## Cu4LaSc [Cmmm], iron substituting for copper (Fe(Cu)), site fraction 1/16
SevenNet-0 (machine-learned potential) results
energy of substitution: 0.75 eV

## YMoN3 [Cmcm]
GGA-PBEsol results
remark: doubtful
low-frequency dielectric constant: 23.6

## Ca4Ga2In [R-3m]
r2SCAN meta-GGA results
resistivity–mean free path product along the worst axis: 36.1 ×10⁻¹⁶ Ω m²

## InMnSe3Y [P21/m]
r2SCAN meta-GGA results
paramagnetic Curie temperature θp: -977 K

## Ag2ZnSnS4 [Aem2]
WC results
enthalpy of formation: -0.38 eV per atom

## CuGaNb [Amm2]
r2SCAN meta-GGA results
unscreened Drude plasma energy: 2.75 eV
lowest volume plasmon energy Ep: 17.43 eV
plasmonic quality factor −ε1/ε2 at 633 nm: 0.11
solar absorptance αs (opaque): 41 %
T_vis of a 10 nm film: 23 %
hyperbolic window width: 0.00 eV

## α-NbPt3
r2SCAN meta-GGA results
highest phonon frequency ω_max: 214 cm^-1
mean phonon frequency: 132 cm^-1
first-moment Debye temperature: 253 K
width of the largest phonon bandgap: 0 cm^-1
zero-point energy: 24.5 meV atom⁻¹
isochoric specific heat capacity (298 K): 0.142 kJ/(kg K)

## BK2LiO3 [C2]
r2SCAN meta-GGA results
shear modulus: 20 GPa
modulus of elasticity in tension: 53 GPa

## N18Na3Ti14 [P-31m], (2-1-14) facet
r2SCAN meta-GGA results
work function: 3.12 eV

## MgScVS4 [Imma]
r2SCAN meta-GGA results
convex hull distance ΔE_hull: 42 meV atom⁻¹
energy of cohesion: 4.85 eV per atom
density ρ: 2.88 g/cm³

## Br7Cs2Ge2Rb [C2/m], iron substituting for germanium (Fe(Ge))
r2SCAN+rVV10 with HSE06 band edges results
number of unpaired spins in charge state 0: 4

## TiW4 [P-1]
DFT-LDA results
calculated energy gap: 0.00 eV

## Mg5WIr6 [Immm]
r2SCAN meta-GGA results
remark: metallic, and in good metals electrons carry most of the heat
B/G ratio: 1.88
longitudinal speed of sound: 4.74 km s⁻¹
shear wave velocity: 2.64 km s⁻¹
mean sound velocity vm: 2.94 km s⁻¹
Debye temp.: 357 K
minimum lattice thermal conductivity: 0.93 W/mK

## Np3HfZr2N6 [C2/m]
r2SCAN meta-GGA results
first-neighbor distance r(Hf–N): 2.26 Å
first-neighbor distance r(Zr–N): 2.30 Å
first-neighbor distance r(Np–N): 2.45 Å

## TaNi6Al [P63/mmc]
r2SCAN meta-GGA results
real part of the dielectric function at 633 nm: 5.0
imaginary permittivity ε″ at 633 nm: 36

## Mo3S2Se2Te2 [Cm], under 1.5 GPa
rVV10 results
V/N: 21.3 Å³ per atom